1. BiSbTe3 in P2_1/m: r2SCAN with spin–orbit coupling (remark: The undoped crystal's own electrons and holes change the coefficient by 10 μV/K or more up to 10¹⁸ per cm³ at 300 K, up to 10²⁰ at 600 K and up to 10²⁰ at 900 K, and the second set's often at heavier doping and lower temperature too. Those values, of which some even have their sign reversed, hang on the gap, and on giving electrons and holes the same relaxation time. r2SCAN usually makes a gap too narrow. HSE06 gives these bands a gap of 0.33 eV) thermopower of the undoped material at 300 K assuming DOS-proportional scattering -232 μV K⁻¹, thermopower of the undoped material at 600 K assuming DOS-proportional scattering -180 μV K⁻¹, thermopower of the undoped material at 900 K assuming DOS-proportional scattering -130 μV K⁻¹